Simulation summary

At the PET-MAD, harmonic, at constant volume, on a structure that the potential relaxed and DFT didn't level, CoGaSe3 (Cmc21) shows a lattice specific heat Cv at 298 K (harmonic phonons, ML potential) of 116.0 J/(mol K).
According to a learned potential, harmonic, at constant volume, on a structure that the potential relaxed and DFT didn't, CrTiSbO6 (P312) has a lattice specific heat Cv at 298 K (harmonic phonons, ML potential) of 157.5 J/(mol K).
At the a learned potential, harmonic, at constant volume, without any electrons' part, on a structure that the potential relaxed and DFT didn't level, BaTa2Si4O14 (Pc) shows a lattice specific heat Cv at 298 K (harmonic phonons, ML potential) of 346 J/(mol K).
At the PET-MAD, harmonic, at constant volume, on a structure that the potential relaxed and DFT didn't level, MoNi2Si2 (P21/c) shows a lattice specific heat Cv at 298 K (harmonic phonons, ML potential) of 109.0 J/(mol K).
According to PET-OMat, harmonic, at constant volume, on a structure that the potential relaxed and DFT didn't, CuZn2O3 (P42/mmc) has a lattice specific heat Cv at 298 K (harmonic phonons, ML potential) of 123.0 J/(mol K).
At the a learned potential, harmonic, at constant volume, on a structure that the potential relaxed and DFT didn't level, LiAlTe2 (I-42d) shows a lattice specific heat Cv at 298 K (harmonic phonons, ML potential) of 90.0 J/(mol K).
According to PET-MAD, harmonic, at constant volume, on a structure that the potential relaxed and DFT didn't, NbAsO3 (P-1) has a lattice specific heat Cv at 298 K (harmonic phonons, ML potential) of 99.0 J/(mol K).
At the a learned potential, harmonic, at constant volume, without any electrons' part, on a structure that the potential relaxed and DFT didn't level, Na5AgAl2F12 (R3) shows a lattice specific heat Cv at 298 K (harmonic phonons, ML potential) of 416 J/(mol K).